First-principles data

Si2(CN2)N2 (Aea2), interstitial W
functional: r2SCAN with HSE06 band edges
remark: further charges may be stable
charge-state transition level (3+/2+) under the CBM: 5.42 eV
charge-state transition level (2+/+) referenced to the VBM: 1.09 eV
charge-state transition level (2+/+) under the CBM: 4.68 eV
charge-state transition level (+/0) referenced to the VBM: 1.92 eV
charge-state transition level (+/0) under the CBM: 3.85 eV

cotunnite-type BaF₂, native fluorine interstitial (Fᵢ)
functional: HSE06 hybrid DFT
charge-state transition level (+/0) under the CBM: 8.54 eV
charge-state transition level (0/-) referenced to the VBM: 2.09 eV
charge-state transition level (0/-) under the CBM: 7.03 eV

HfO₄Ti (P1̄), substitutional aluminum on the hafnium site (Al_{Hf})
functional: r2SCAN with HSE06 band edges
charge-state transition level (3+/2+) under the CBM: 4.89 eV
charge-state transition level (2+/+) referenced to the VBM: 0.78 eV
charge-state transition level (2+/+) under the CBM: 4.13 eV
charge-state transition level (+/-) referenced to the VBM: 1.23 eV
charge-state transition level (+/-) under the CBM: 3.68 eV

NOS₂Y₃ (C2/m), substitutional fluorine on the oxygen site (F_{O})
functional: r2SCAN with HSE06 band edges
remark: further charges may be stable
charge-state transition level (+/0) under the CBM: 0.07 eV

anatase (O₂Ti), potassium interstitial (Kᵢ)
functional: HSE06 hybrid DFT
charge-state transition level (+/0) under the CBM: 0.00 eV

B₂CsNbO₆ (Pmn2₁), native boron interstitial (Bᵢ)
functional: HSE06 hybrid DFT
charge-state transition level (3+/2+) under the CBM: 1.51 eV

Mg3BN3 (P63/mmc), O on N's site, site 2c at 1/3 2/3 0.25
functional: r2SCAN with HSE06 band edges
charge-state transition level (+/0) under the CBM: 0.07 eV